According to r2SCAN+U and HSE06, FeIn2AlO6 (R3, no. 146) has a maximum longitudinal piezoelectric coefficient e33* of 2.18 C m⁻², a longitudinal piezoelectric d constant maximised over direction of 9.0 pC/N, a largest shear component of the piezoelectric strain tensor of 7.7 pC/N, a magnitude of the hydrostatic piezoelectric coefficient dh of 8.0 pC/N, a piezoelectric voltage constant g33 maximized over crystal orientation of 51.6 mV m/N and a maximum piezoelectric coupling k² for the thickness mode of 10.7 %.
At the r2SCAN+rVV10 level, La4SnBi2Te (I-4m2, no. 119) shows a ρλ product along the least favorable axis of 108 ×10⁻¹⁶ Ω m².
At the r2SCAN level, Ti2Rh5Ge (Pbam, no. 55) shows an interband contribution to ε2 at 0.5 eV of 39, an interband contribution to ε2 at 0.75 eV of 32, an interband contribution to ε2 at 1 eV of 35, an interband contribution to ε2 at 1.25 eV of 29, an interband contribution to ε2 at 1.5 eV of 28 and an interband contribution to ε2 at 2 eV of 34.
At the r2SCANh level, grossular (Ca3Al2Si3O12) shows an E_f of -3.34 eV/atom. In experiments on it, the formation enthalpy is -6636.3 kJ/mol, or -3.439 eV/atom (grossular, 298.15 K).
According to r2SCAN+D3(BJ), SnReS3Se (P3m1, no. 156) has an E_f of -0.26 eV/atom.
At the r2SCAN+SOC level, C13H16N4O5 (Cc) shows an energy separation of the spin-split valence bands of 0.00 meV and a spin-orbit-induced spin splitting in the conduction band of 0.00 meV.
According to r2SCAN, TiCuZnSn (Pmmm, no. 47) has a bulk elastic modulus of 117 GPa.
According to r2SCAN+rVV10, C14H14N2Na2O5 (Pc) has a hole mass along the b-axis of 4.1 mₑ and a m*h,∥c of 4.4 mₑ.